ZnMn2Te4 (Fd-3m)
functional: r²SCAN+rVV10
bulk modulus B: 54 GPa

YSeF (P21/m), interstitial Y
functional: DD-RSH-CAM
E(+3/+2) - E_VBM: 1.99 eV
E_CBM - E(+3/+2): 1.72 eV
E(+2/+1) - E_VBM: 2.69 eV
E_CBM - E(+2/+1): 1.02 eV
E(+1/0) - E_VBM: 3.20 eV
E_CBM - E(+1/0): 0.51 eV

Bi3InTe6 (R3m), temperature: 300, bands: hse06, doping: 19
functional: Boltzmann transport in two models of scattering (r²SCAN's bands fitted to HSE06's, with spin-orbit coupling)
two-signed thermopower at 300 K: 32 μV K⁻¹

alpha-Al2O3, magnesium on the aluminum site complexed with gallium on the aluminum site
functional: HSE06
remark: some electrons of Ga_Al–Mg_Al(-3) may be the host's own; some electrons of Ga_Al(-2) may be the host's own
binding energy (positive if bound) for Ga_Al⁻² + Mg_Al⁻¹ ⇌ (Ga_Al-Mg_Al)⁻³: -0.73 eV

CsNb6S8 (P-3)
functional: r2SCAN
CIELAB lightness: 71
a*: -5
b* coordinate in CIELAB colour space: 1
CIELAB chroma C*: 5

InGaS3 (P6_1)
functional: r²SCAN+rVV10
enthalpy of formation: -0.80 eV/atom

KHgF3(110) grown on GaAs(110)
functional: r²SCAN+rVV10 with HSE06 band edges
valence-band edge of KHgF3 above that of GaAs: -2.02 eV
conduction-band edge of KHgF3 above that of GaAs: -1.16 eV

Mg2O(SO4) (C2/m)
functional: r2SCAN
Fröhlich polaron constant α of conduction electrons: 5.17
electron polaron binding energy: 218 meV
polaron effective mass m*p (electron): 2.2 mₑ
hole–LO-phonon Fröhlich coupling αh: 19.7
effective LO phonon energy ħω_LO: 39 meV

Ta5Ru6Sb (Immm)
functional: r2SCAN
reflectance at a wavelength of 450 nm: 55 %
reflectance at a wavelength of 550 nm: 56 %
reflectance at a wavelength of 633 nm: 54 %
reflectance at a wavelength of 650 nm: 54 %

Sc2Te3 (C2/m)
functional: PBEsol
elastic Debye temperature θD: 235.9 K

BClBrI (P21/m), +0.5% biaxial strain in the (010) plane
functional: r²SCAN+D3(BJ)
calculated lowest direct bandgap: 3.858 eV

Nb7As4 (C2/m)
functional: PBEsol
intraband plasma frequency Ωp: 2.5 eV
root-mean-square Fermi velocity: 0.26 ×10⁶ m/s
Fermi-level density of states g(EF) summed over spin: 0.58 per eV per atom
electron-phonon coupling strength: 0.58
transport electron-phonon coupling constant: 0.58
phonon energy at 50% of the integrated transport EPC strength λtr: 16 meV

Mn2Te3Se (Pm)
functional: r²SCAN+rVV10
selenium electric field gradient (Vzz): 1.04 ×10²¹ V/m²
ηQ(Se): 0.38

BaCu4As2 (R-3m)
functional: r2SCAN
remark: elastically unstable
stiffness coefficient c11: 149 GPa
stiffness coefficient c12: 65.8 GPa
stiffness coefficient c13: 43.6 GPa
stiffness coefficient c33: 144 GPa
stiffness coefficient c44: 6.8 GPa
stiffness coefficient c14: 25.8 GPa

CaAu10Al2 (Fmmm)
functional: r2SCAN
Drude plasma energy ħΩ_p: 4.96 eV
vF,rms: 7.83 ×10⁵ m/s
ρλ: 16.9 ×10⁻¹⁶ Ω m²
lowest free-carrier plasma energy: 4.60 eV
largest principal plasma frequency: 5.20 eV
ρλ along the most favorable axis: 15.1 ×10⁻¹⁶ Ω m²

Ba2Sb2O7 (Imma), at 600 K
functional: r2SCAN
lattice thermal conductivity: 1.7 W m⁻¹ K⁻¹
lattice thermal conductivity κl in the absence of isotopic disorder: 1.7 W m⁻¹ K⁻¹
κ_lat (grain size 100 nm): 1.5 W m⁻¹ K⁻¹
phononic thermal diffusivity: 0.65 mm²/s
constant-volume volumetric heat capacity ρc_v: 2.62 MJ/(m³ K)
heat-capacity-weighted mean anharmonic linewidth relative to frequency (%): 5.7

Li2CrP2O7 (P2_1)
functional: r²SCAN+U
net magnetization: 0.33 Bohr magnetons per atom

YIr3B2 (P6/mmm)
functional: r2SCAN
volume-normalised absorption cross-section of a small spherical particle in water over 400–700 nm: 15 μm²/μm³
volume-normalised absorption cross-section of a small spherical particle in water over 700–1350 nm: 4.7 μm²/μm³

C11H14O4 (P21)
functional: HSE06
calculated electronic band gap: 5.36 eV

β-ZrSi (Cmcm)
functional: r2SCAN
Zr rms displacement from equilibrium along a, ⟨u_a²⟩^(1/2), at 298 K: 0.059 Å
r.m.s. amplitude of vibration of zirconium parallel to the b axis at 298 K: 0.056 Å
rms vibrational amplitude of zirconium in the c direction at 298 K: 0.058 Å
Si rms displacement from equilibrium along a, ⟨u_a²⟩^(1/2), at 298 K: 0.067 Å
r.m.s. amplitude of vibration of silicon parallel to the b axis at 298 K: 0.065 Å
rms vibrational amplitude of silicon in the c direction at 298 K: 0.062 Å

Ca6RuN5 (Cmcm)
functional: r2SCAN
remark: Some of its fitted couplings may be false, so none of these values can be relied on
site-averaged Ru spin moment (incl. induced contributions): 1 μB

Ni2SeO (Fmmm)
functional: PBEsol
density of electronic states g(E) within roughly 0.4 eV on either side of the Fermi level: 0.771 states/eV per atom
highest Gamma-point phonon wavenumber of the calculated cell: 437.9 1/cm

R-3 CaPdF6(01-12) on P63/mmc WSe2(0001)
functional: r²SCAN+rVV10
work of separation per unit area: 0.339 J/m^2
shortest nearest-neighbour distance across the interface: 2.85 Å
interface dipole: 1.55 eV

C8H4As2 (P2_1/c), at 1.5 GPa
functional: rVV10
maximum first-shell As–neighbour separation r_max: 1.728 Å
ΔV/V: -10.70 %

Ni2B (C2/m)
functional: r2SCAN
CIELAB lightness: 80
a*: 1
b* coordinate in CIELAB colour space: 4
CIELAB chroma C*: 4

Ni3Rh3Al2 (Pmmm)
functional: HSE06
net magnetization: 0.44 Bohr magnetons per atom

ordered W0.25Mo0.75Se2 (P-6m2)
functional: r²SCAN with spin–orbit coupling
remark: The undoped crystal's own electrons and holes change the coefficient by 10 μV/K or more up to 10¹⁸ per cm³ at 900 K, and the second set's often at heavier doping and lower temperature too. Those values hang on the gap, and on giving electrons and holes the same relaxation time. r2SCAN usually makes a gap too narrow
intrinsic carrier concentration at 600 K: 1.2e+16 cm^-3
intrinsic carrier concentration at 900 K: 5.4e+17 cm^-3

ordered Sr0.25Ca0.75S (P4/mmm)
functional: r2SCAN
rate of change of the band gap with pressure: -37.8 meV/GPa
calculated V(dE_g/dV): 2.21 eV
calculated slope of the minimum direct gap vs. ln(V/V0): 2.21 eV
modulus of hydrostatic compression: 58.5 GPa

SrTiO3 (Imma)
functional: r²SCAN+D3(BJ)
highest Gamma-point phonon wavenumber of the calculated cell: 846.4 1/cm

Hf2Te3 (P2_1/m)
functional: r²SCAN+rVV10
interband contribution to ε2 at 0.5 eV: 49
interband contribution to ε2 at 0.75 eV: 36
interband contribution to ε2 at 1 eV: 22
interband contribution to ε2 at 1.25 eV: 8.8
interband contribution to ε2 at 1.5 eV: 6.6
interband contribution to ε2 at 2 eV: 8.9

RbKAgBi (Amm2)
functional: r²SCAN shifted to the HSE06 gap with spin–orbit coupling
calculated absorption edge offset above Eg: 0.37 eV
direct optical absorption onset E_onset at 10 μm⁻¹: 1.82 eV
α at 589 nm (direct transitions only): 29 per μm
ideal solar cell efficiency η (thickness L = 0.5 μm, direct absorption): 22.4 %

TlBe2(BO3)F2 (R32)
functional: r2SCAN
energy above the convex hull: 0.0 meV atom⁻¹
crystal binding energy relative to isolated atoms: 5.69 eV/atom
density: 4.74 g cm⁻³
SOC-corrected formation energy: -2.761 eV/atom